r2SCAN+U and HSE06 run on inverse weberite MnVF5·2H2O finished: frequency ω of the strongest infrared-active mode = 3638 cm⁻¹, band strength A of the most intense IR absorption = 1865 km/mol, total IR intensity = 6804 km/mol, wavenumber of the highest-lying longitudinal polar phonon = 3680 cm⁻¹
r2SCAN+rVV10 and r2SCAN run on GeK2Se3 [P-1] finished: frequency ω of the strongest infrared-active mode = 316 cm⁻¹, band strength A of the most intense IR absorption = 171 km/mol, total IR intensity = 803 km/mol, wavenumber of the highest-lying longitudinal polar phonon = 334 cm⁻¹
r2SCAN and HSE06 run on F8HfPd2 [C2/m] finished: frequency ω of the strongest infrared-active mode = 449 cm⁻¹, band strength A of the most intense IR absorption = 1095 km/mol, total IR intensity = 3555 km/mol, wavenumber of the highest-lying longitudinal polar phonon = 603 cm⁻¹
DFT-r2SCAN run on BiGaHf2Pd2 [I-42d] finished: frequency ω of the strongest infrared-active mode = 189 cm⁻¹, band strength A of the most intense IR absorption = 320 km/mol, total IR intensity = 915 km/mol, wavenumber of the highest-lying longitudinal polar phonon = 206 cm⁻¹